First-principles data

Heusler Co2MnSn was studied in r2SCAN, where its unit-cell volume equals 210.9 Å³ and its number of atoms in the cell equals 16.

Within HSE06, tetragonal Au1 V1 (P4/mmm, no. 123) is found to have a unit-cell volume (Z = 1) of 30.30 Å³.

wittichenite (BiCu3S3) was studied in vdW-DF2 (remark: it relaxed far from the starting structure), where its conventional cell volume (28 atoms) equals 643.4 Å³ and its volume per atom equals 22.98 Å³.

tetragonal Ba1 Lu2 O5 Sr2 Te1 (I4mm, no. 107) was studied in MACE-MPA-0 (machine-learned potential), where its conventional cell volume (44 atoms) equals 868.3 Å³.